FeCuO3 (space group R-3) / G₀W₀@r²SCAN / minimum spin-conserving direct band gap (r2SCAN+G0W0): 0.92 eV / spin splitting of the conduction band edge (r2SCAN+G0W0): 0.69 eV / VBM spin splitting from G0W0 with an r2SCAN starting point: 0.54 eV